{"compound": "Ca3MgAl8", "space_group": "R3m", "method": "r2SCAN meta-GGA", "shear modulus G [GPa]": 36.9, "Young's modulus [GPa]": 92.3, "Poisson's coefficient ν": 0.25, "mass per unit volume [g/cc]": 2.43, "modulus of hydrostatic compression [GPa]": 62.1, "elastic anisotropy index Aᵁ": 0.04}
{"compound": "ordered Rb0.5Cs0.5ScS2", "space_group": "P-6m2", "method": "PET-OMAD-S (machine-learned potential)", "remark": "without LO-TO splitting", "highest phonon wavenumber at q = 0 (without LO–TO splitting) [1/cm]": 361}